## Cl as an interstitial at the interface of TiN(111) on 4H-SiC(0001), 0.76×10¹⁴ per cm²
r2SCAN results
remark: an idealized interface; this method failed its lab check on Si and Ge
ΔΦBn (doped − undoped): -0.31 eV

## gallium impurity on the Si site at the C49 TiSi2(021)/Si(110) interface, 0.6 x 10^14 cm^-2
r2SCAN results
remark: an idealized interface; this method failed its lab check
ΔΦBn (doped − undoped): 0.06 eV

## B_Si substitutional impurity at the interface between TiC(111) and 4H-SiC(0001), 0.76 x 10^14 cm^-2
r2SCAN results
remark: an idealized interface; this method failed its lab check on Si and Ge
ΔΦBn (doped − undoped): -0.09 eV

## sulfur substituting for arsenic at the Ag(110)/GaAs(110) interface, 0.73 x 10^14 cm^-2
r2SCAN results
remark: an idealized interface; this method failed its lab check on Si and Ge
ΔΦBn (doped − undoped): -0.03 eV